Compound & Space group & Functional & Result \\
\hline
RbKNa2S2 & #99 & AM05 & conventional cell volume 162.6 Å³; number of atoms in the cell 6 \\
Li5CdCu4 & #65 & GGA-PBEsol & unit-cell volume (20 atoms) 278.7 Å³; volume per atom 13.94 Å³ \\